DFT results

RuHCl$_{5}$ in No. 15; r²SCAN+rVV10 shifted to the HSE06 gap; static refractive index n(0): 2.33; high-frequency dielectric constant ε$_{∞}$: 5.44; RI at 589 nm: 2.81; zero-frequency electronic birefringence Δn(0): 0.412; birefringence at 589 nm: 0.567; direct absorption edge (α = 1 μm⁻¹): 2.02 eV
ZrNi$_{2}$Ag$_{3}$ in No. 191; r²SCAN; mean density of states in a window of roughly ±0.2 eV centred on E$_{F}$: 0.607 states/eV per atom
Y$_{6}$RhBr$_{10}$ in No. 2; r²SCAN+rVV10; electron occupation of the 4d subshell per yttrium atom: 1.8; mean energy of the filled yttrium 4d states measured from the valence band edge: -3.27 eV; electron occupation of the 4d subshell per rhodium atom: 8.1; mean energy of the filled rhodium 4d states measured from the valence band edge: -3.14 eV; electron occupation of the 4p subshell per bromine atom: 5.4; mean energy of the filled bromine 4p states measured from the valence band edge: -5.28 eV
YCl$_{2}$F in No. 71; r²SCAN+rVV10; electric field gradient V$_{zz}$ at Y: -8.78 ×10²¹ V/m²; Y-site field-gradient asymmetry parameter: 0.64; electric field gradient V$_{zz}$ at Cl: -4.63 ×10²¹ V/m²; Cl-site field-gradient asymmetry parameter: 0.53; magnitude of the Cl quadrupole coupling constant: 9.15 MHz; Cl NQR frequency ν$_{NQR}$ (highest line): 4.79 MHz